Calculated properties

At the SCAN level, NbCo₄Cu [F-43m, cubic] shows a magnetic moment per formula unit of 5.50 μB.

At the PBEsol level, KMoIn2F6 [Fm-3m] (remark: another spin order may be lower) shows a total spin moment of 3.0 μB per formula unit.

At the PBEsol level, SrSb2 [Fd-3m] shows a total spin moment of 0.00 μB/formula unit.

According to r²SCAN+rVV10, Y₂ThO₄ClF [P-3m1, trigonal] has a net magnetic moment of 0.00 μB per formula unit.

According to PBE, SrRuO₃ (SRO) [Imma, orthorhombic] has a magnetic moment per formula unit of 1.94 μB.

According to r2SCAN, PrPdIn5 [P4/mmm] (remark: 4f moments left out) has a net moment per formula unit of 0.00 μB.

According to TM, TaMnPtRh [I-4m2, tetragonal] has a total spin moment per formula unit of 0.00 μB.

At the vdW-DF2 level, RbCrSe₂O₈ [P-3, trigonal] (remark: other calculations of this phase find no net moment) shows a net moment of 3.0 μB/formula unit.

At the PBE+U level, CdCoCr₄O₈ [F-43m, cubic] (remark: another spin order may be lower) shows a total magnetic moment of 9.00 μB per formula unit.

According to r²SCAN+U, spinel calcium ferrite has a net moment of 0.00 μB/formula unit.

According to r2SCAN, BeAlSiO3N [Pca21] has a net moment of 0.00 μB/formula unit.

According to r2SCAN, Ca₂CoPt₃ [R-3m, rhombohedral] (remark: not the ground state) has a magnetic moment of 1.91 μB/formula unit.

At the r2SCAN level, HfWC₂ [P6₃/mmc, hexagonal] shows a total magnetic moment of 0.00 μB per formula unit.

According to r²SCAN+rVV10, KHTe [Amm2, orthorhombic] has a net magnetic moment of 0.00 μB per formula unit.

According to r²SCANh, Cu₁₆InGa₁₅Te₁₆S₁₆ [P1, triclinic] has a total magnetic moment per formula unit of 0.00 μB.

According to r2SCAN, Ag₇BiCr₈Zr₈S₃₂ [Fmm2, orthorhombic] (remark: the magnetic order is undecided) has a total magnetic moment of 25.57 μB per formula unit.